Calculated properties

1. Ba-Pd-Au compound Ba₅Pd₂Au₅ [C2/m]: r²SCAN E above hull 23 meV/atom, cohesive energy 3.70 eV atom⁻¹, total DOS at the Fermi energy 0.52 per eV per atom, bare electronic specific heat coefficient γ 14.8 mJ/(mol K²), calculated density 8.62 g cm⁻³, formation energy with SOC -0.728 eV atom⁻¹
2. hafnium niobium carbide HfNb₃C₄ [Cmmm]: r²SCAN E above hull 3 meV/atom, cohesive energy 7.77 eV atom⁻¹, total DOS at the Fermi energy 0.35 per eV per atom, bare electronic specific heat coefficient γ 6.56 mJ/(mol K²), calculated density 9.10 g cm⁻³, formation energy with SOC -0.758 eV atom⁻¹
3. Na (sodium) [P6₃/mmc]: r²SCAN E above hull 0.0 meV/atom, cohesive energy 1.08 eV atom⁻¹, total DOS at the Fermi energy 0.46 per eV per atom, bare electronic specific heat coefficient γ 1.08 mJ/(mol K²), calculated density 1.01 g cm⁻³ [lab value: density 1.009 g/cm³ (hcp, 5 K, X-ray); Na (Im-3m): cohesive energy 1.13 eV per atom (0 K); Na (phase not stated): Sommerfeld coefficient 1.37 mJ/(mol K²) (may be partly transformed to hcp)]
4. CrO2 [Pnma]: r2SCAN+U E above hull 76 meV/atom, total DOS at the Fermi energy 0.14 per eV per atom, bare electronic specific heat coefficient γ 0.99 mJ/(mol K²), calculated density 4.47 g cm⁻³ [lab value: CrO2 (P42/mnm): Sommerfeld coefficient 2.499 mJ/(mol K²) (fit including T^3/2 magnon term, specific heat); CrO2 (rutile, P42/mnm): density 4.89 g/cm³ (X-ray density)]
5. manganese zinc nitride Mn₂ZnN [Cmcm]: r²SCAN E above hull 16 meV/atom, cohesive energy 3.57 eV atom⁻¹, total DOS at the Fermi energy 0.22 per eV per atom, bare electronic specific heat coefficient γ 2.08 mJ/(mol K²), calculated density 6.67 g cm⁻³
6. Hf-Ti-Zn compound Hf₄TiZn [P4/mmm]: r²SCAN E above hull 52 meV/atom, cohesive energy 5.32 eV atom⁻¹, total DOS at the Fermi energy 0.84 per eV per atom, bare electronic specific heat coefficient γ 11.88 mJ/(mol K²), calculated density 11.27 g cm⁻³, formation energy with SOC -0.057 eV atom⁻¹
7. Fe-Co-Al compound Fe₂Co₂Al₇ [C2/m]: r²SCAN E above hull 53 meV/atom, cohesive energy 4.29 eV atom⁻¹, total DOS at the Fermi energy 0.20 per eV per atom, bare electronic specific heat coefficient γ 5.3 mJ/(mol K²), calculated density 4.77 g cm⁻³
8. Ag5Zn8 [I-43m]: r²SCAN E above hull 16 meV/atom, cohesive energy 2.04 eV atom⁻¹, total DOS at the Fermi energy 0.13 per eV per atom, bare electronic specific heat coefficient γ 3.9 mJ/(mol K²), calculated density 8.80 g cm⁻³
9. barium platinum tin germanide BaPtSnGe₂ [I4mm]: r²SCAN E above hull 20 meV/atom, cohesive energy 4.42 eV atom⁻¹, total DOS at the Fermi energy 0.34 per eV per atom, bare electronic specific heat coefficient γ 4.05 mJ/(mol K²), calculated density 8.42 g cm⁻³, formation energy with SOC -0.667 eV atom⁻¹
10. CaYMg [I4mm]: r²SCAN E above hull 75 meV/atom, cohesive energy 2.64 eV atom⁻¹, total DOS at the Fermi energy 1.03 per eV per atom, bare electronic specific heat coefficient γ 7.29 mJ/(mol K²), calculated density 2.63 g cm⁻³
11. ScCoAl4 [Cmcm]: r²SCAN E above hull 89 meV/atom, cohesive energy 4.29 eV atom⁻¹, total DOS at the Fermi energy 0.36 per eV per atom, bare electronic specific heat coefficient γ 5.04 mJ/(mol K²), calculated density 3.68 g cm⁻³
12. Ca-Cu-Ga compound Ca₃Cu₂Ga₃ [Cmcm]: r²SCAN E above hull 20 meV/atom, cohesive energy 3.22 eV atom⁻¹, total DOS at the Fermi energy 0.56 per eV per atom, bare electronic specific heat coefficient γ 10.64 mJ/(mol K²), calculated density 4.52 g cm⁻³
13. Ag2AuAl [I4/mmm]: r²SCAN E above hull 70 meV/atom, cohesive energy 3.33 eV atom⁻¹, total DOS at the Fermi energy 0.25 per eV per atom, bare electronic specific heat coefficient γ 2.40 mJ/(mol K²), calculated density 10.98 g cm⁻³, formation energy with SOC -0.151 eV atom⁻¹
14. Co5Ga3Sn2 [Cmcm]: r²SCAN E above hull 97 meV/atom, cohesive energy 3.88 eV atom⁻¹, total DOS at the Fermi energy 0.58 per eV per atom, bare electronic specific heat coefficient γ 13.7 mJ/(mol K²), calculated density 8.63 g cm⁻³, formation energy with SOC -0.016 eV atom⁻¹
15. sodium silver osmium bromide NaAg₂OsBr₈ [P2/m]: r2SCAN+rVV10 E above hull 19 meV/atom, cohesive energy 2.86 eV atom⁻¹, total DOS at the Fermi energy 0.29 per eV per atom, bare electronic specific heat coefficient γ 8.4 mJ/(mol K²), calculated density 5.43 g cm⁻³, formation energy with SOC -0.537 eV atom⁻¹
16. NiCu3 [Fm-3m]: r²SCAN E above hull 60 meV/atom, cohesive energy 4.02 eV atom⁻¹, total DOS at the Fermi energy 0.42 per eV per atom, bare electronic specific heat coefficient γ 3.92 mJ/(mol K²), calculated density 9.27 g cm⁻³
17. Mg3Pd6Zn [P21/m]: r²SCAN E above hull 27 meV/atom, cohesive energy 3.73 eV atom⁻¹, total DOS at the Fermi energy 0.30 per eV per atom, bare electronic specific heat coefficient γ 7.1 mJ/(mol K²), calculated density 8.52 g cm⁻³
18. cesium arsenide Cs₃As₂ [C2/c]: r2SCAN+rVV10 E above hull 2 meV/atom, cohesive energy 2.28 eV atom⁻¹, total DOS at the Fermi energy 0.47 per eV per atom, bare electronic specific heat coefficient γ 5.55 mJ/(mol K²), calculated density 4.53 g cm⁻³
19. Sc₅GeO₅ [C2/m]: r²SCAN E above hull 437 meV/atom, cohesive energy 6.18 eV atom⁻¹, total DOS at the Fermi energy 0.20 per eV per atom, bare electronic specific heat coefficient γ 5.3 mJ/(mol K²), calculated density 3.94 g cm⁻³
20. U2Nb3Ge4 [Pnma]: r²SCAN E above hull 0.0 meV/atom, cohesive energy 5.66 eV atom⁻¹, total DOS at the Fermi energy 0.62 per eV per atom, bare electronic specific heat coefficient γ 13.14 mJ/(mol K²), calculated density 10.08 g cm⁻³, formation energy with SOC -0.591 eV atom⁻¹
21. copper oxide Cu₃O₂ [R3̄m]: r²SCAN E above hull 129 meV/atom, cohesive energy 3.96 eV atom⁻¹, total DOS at the Fermi energy 0.19 per eV per atom, bare electronic specific heat coefficient γ 2.25 mJ/(mol K²), calculated density 5.89 g cm⁻³
22. La-Rh-Pd compound La₃Rh₇Pd₂ [R3̄m]: r²SCAN E above hull 13 meV/atom, cohesive energy 5.44 eV atom⁻¹, total DOS at the Fermi energy 0.78 per eV per atom, bare electronic specific heat coefficient γ 22.1 mJ/(mol K²), calculated density 10.24 g cm⁻³
23. strontium iridium germanide SrIrGe [P2₁3]: r²SCAN E above hull 23 meV/atom, cohesive energy 4.92 eV atom⁻¹, total DOS at the Fermi energy 0.71 per eV per atom, bare electronic specific heat coefficient γ 4.98 mJ/(mol K²), calculated density 8.14 g cm⁻³, formation energy with SOC -0.633 eV atom⁻¹
24. LaPtCuSn2 [P4/nmm]: r²SCAN E above hull 1 meV/atom, cohesive energy 4.77 eV atom⁻¹, total DOS at the Fermi energy 0.39 per eV per atom, bare electronic specific heat coefficient γ 4.60 mJ/(mol K²), calculated density 9.51 g cm⁻³, formation energy with SOC -0.758 eV atom⁻¹
25. Pt-Cu compound Pt₃Cu₈ [C2/m]: r²SCAN E above hull 16 meV/atom, cohesive energy 4.53 eV atom⁻¹, total DOS at the Fermi energy 0.30 per eV per atom, bare electronic specific heat coefficient γ 7.7 mJ/(mol K²), calculated density 13.08 g cm⁻³, formation energy with SOC -0.134 eV atom⁻¹
26. CoAu6Zn12 [R-3m]: r²SCAN E above hull 81 meV/atom, cohesive energy 2.37 eV atom⁻¹, total DOS at the Fermi energy 0.23 per eV per atom, bare electronic specific heat coefficient γ 10.3 mJ/(mol K²), calculated density 11.21 g cm⁻³, formation energy with SOC -0.113 eV atom⁻¹
27. barium lanthanum silver oxide Ba₂LaAg₃O₆ [P4/mmm]: r²SCAN E above hull 81 meV/atom, cohesive energy 4.60 eV atom⁻¹, total DOS at the Fermi energy 0.12 per eV per atom, bare electronic specific heat coefficient γ 3.2 mJ/(mol K²), calculated density 6.54 g cm⁻³
28. Y5Al2Sb2 [Cmce]: r2SCAN+rVV10 E above hull 0.0 meV/atom, cohesive energy 4.75 eV atom⁻¹, total DOS at the Fermi energy 0.41 per eV per atom, bare electronic specific heat coefficient γ 8.82 mJ/(mol K²), calculated density 5.02 g cm⁻³, formation energy with SOC -0.882 eV atom⁻¹
29. Sr-Ir-In compound SrIr₆In₁₂ [R3̄m]: r²SCAN E above hull 70 meV/atom, cohesive energy 4.12 eV atom⁻¹, total DOS at the Fermi energy 0.35 per eV per atom, bare electronic specific heat coefficient γ 16.0 mJ/(mol K²), calculated density 10.53 g cm⁻³, formation energy with SOC -0.251 eV atom⁻¹
30. barium strontium lanthanum telluride Ba₄SrLa₃Te₈ [R3̄m]: r2SCAN+rVV10 E above hull 28 meV/atom, cohesive energy 4.70 eV atom⁻¹, total DOS at the Fermi energy 0.43 per eV per atom, bare electronic specific heat coefficient γ 16.2 mJ/(mol K²), calculated density 5.65 g cm⁻³, formation energy with SOC -1.969 eV atom⁻¹
31. titanium rhodium zinc germanide TiRh₄Zn₂Ge [P4/mmm]: r²SCAN E above hull 0.0 meV/atom, cohesive energy 4.87 eV atom⁻¹, total DOS at the Fermi energy 0.26 per eV per atom, bare electronic specific heat coefficient γ 4.96 mJ/(mol K²), calculated density 10.12 g cm⁻³
32. Co-Pd-Al compound CoPdAl₂ [P4/mmm]: r²SCAN E above hull 15 meV/atom, cohesive energy 4.72 eV atom⁻¹, total DOS at the Fermi energy 0.26 per eV per atom, bare electronic specific heat coefficient γ 2.48 mJ/(mol K²), calculated density 7.08 g cm⁻³